First-principles data

Ba3ZnO4 [R-3c], element: O by r2SCAN, with a core hole => mean O 1s binding energy with a core hole 527.92 eV, range of the O 1s binding energies over the sites 1.28 eV